Ca2MgSb2 (Cmc21, orthorhombic) was studied in r²SCAN+rVV10 shifted to the HSE06 gap, where its calculated onset above band gap equals 0.74 eV, its onset of direct absorption at 10 per μm equals 2.50 eV, its direct absorption at 589 nm equals 2.6 per μm and its efficiency of an ideal solar cell 0.5 μm thick by direct absorption equals 15.8 %.

Within r2SCAN, Ga3Sn5F19 (I4cm, tetragonal) is found to have a volume of 14.9 Å³ per atom.

CaZn2WN4 (Pmn21, orthorhombic) was studied in r2SCAN, where its electron density of states mass equals 0.90 m_e, its effective density of conduction states at 300 K equals 2.1e+19 per cm³, its distance to the next conduction band equals 0.78 eV, its hole mass equals 1.5 m_e, its hole density of states mass equals 1.7 m_e and its effective density of valence states at 300 K equals 5.6e+19 per cm³.

Within HSE06 + spin-orbit coupling, electron transport in Bi4GeTe7 (P-3m1, trigonal) is found to have a Seebeck coefficient at 300 K (doping 1e+18 per cm³) of -71 μV/K, a Seebeck coefficient at 300 K (doping 1e+19 per cm³) of -100 μV/K and a Seebeck coefficient at 300 K (doping 1e+20 per cm³) of -57 μV/K.